DFT results

Crystal; Functional; Barrier height for electrons going from K₃Bi to Cs₂O [eV]
R3̄m cesium oxide (0001)/P6₃/mmc potassium bismuthide (0001) heterointerface; r²SCAN+rVV10 with HSE06 band edges; 1.66